Calculated properties

AlSe [R-3m], in the AlTe lattice | PET-OMAD-S+D3(BJ) (machine-learned potential) | lowest optical phonon at the zone centre (negative if imaginary): 57.58 cm⁻¹
ZnCdO2 [P4/mmm], +3.6% uniaxial strain along [001] | vdW-DF2 | lowest optical phonon at the zone centre (negative if imaginary): -173.7 cm⁻¹
HfAu2In [P4/mmm] | DFT (PBEsol) | lowest optical phonon at the zone centre (negative if imaginary): 56.69 cm⁻¹
AgHfVO5 [C2/c] | MACE-MPA-0+D3(BJ) (machine-learned potential) (remark: doubtful: it relaxed to a cell whose proportions differ from the given one's by over 8%) | lowest optical phonon at the zone centre (negative if imaginary): -69.77 cm⁻¹
Ta2AsP [Pmc21] | DFT (PBEsol) | lowest optical phonon at the zone centre (negative if imaginary): 100.5 cm⁻¹ | electron-phonon coupling constant λ: 0.245 | electrons' mean free path at 300 K: 7.698 nm
Ti2GaSb3 [P-4m2] | DFT (PBEsol) | lowest optical phonon at the zone centre (negative if imaginary): 89.86 cm⁻¹ | resistivity from phonons at 300 K (in the basal plane): 21.35 μΩ cm | resistivity from phonons at 300 K (along c): 112.4 μΩ cm | electron-phonon coupling constant λ: 0.300 | electrons' mean free path at 300 K: 7.896 nm
SnPb5S6 [P-31m] | DFT-LDA | lowest optical phonon at the zone centre (negative if imaginary): -85.21 cm⁻¹
CuInSe2 [Pm], at 0.5 GPa | vdW-DF2 | lowest optical phonon at the zone centre (negative if imaginary): 16.72 cm⁻¹